formula & space group & system & method & result \\
\hline
Ra2NiTe3O12 & R-3m & - & r²SCAN+U & hull distance 17 meV/atom; density ρ 6.89 g/cc; formation energy per atom including spin-orbit coupling -1.707 eV atom⁻¹ \\
Na3LaNd2S6 & C2/m & - & r²SCAN+rVV10 & mean Bader atomic volume of sodium 9.5 Å3; mean Bader atomic volume of lanthanum 20.9 Å3; mean Bader atomic volume of neodymium 19.0 Å3; mean Bader atomic volume of sulfur 34.3 Å3 \\
cubic ordered Mg$_{0.75}$Zn$_{0.25}$Se & P$\bar{4}$3m & - & PET-MAD-S 1.6 (machine-learned potential) & enthalpy of formation -1.31 eV atom⁻¹ \\
trigonal ordered Ga$_{0.25}$Al$_{0.75}$N & P3m1 & at a pressure of 20 GPa & DFT (PBEsol) & lowest optical phonon frequency at Γ (imaginary shown as negative) 128.2 cm-1; isotropic average of the lattice thermal conductivity tensor at room temperature 184.9 W/(m·K); 300 K lattice thermal conductivity (LTC) transverse to the c axis 227.0 W/(m·K); c-axis lattice thermal conductivity at room temperature 100.7 W/(m·K); average κ$_L$ at room temperature (isotopically pure) 193.8 W/(m·K) \\